We ran LAK on monoclinic K2CuGa3Se6 in C2/c and found that its unit cell volume (96 atoms) is 2605 Å³.